| crystal | symmetry | case | theory | remark | result |
|---|---|---|---|---|---|
| ordered Hf₀.₅Zr₀.₅O₂ | #7 | scandium substituting for hafnium (Sc_{Hf}), alloy with ordered site occupancy | r2SCAN | the host may rearrange around Sc_Hf(+1) | transition level above valence band (+1/0) -0.13 eV |
| 2H beta-copper thiocyanate | - | bismuth substituting for sulfur (Bi_{S}) | r2SCAN, against HSE06's band edges | - | defect's donor level, below the conduction-band bottom 2.51 eV; defect's acceptor level, above the valence-band top 1.56 eV; defect's deepest level, from the nearer band edge 1.56 eV |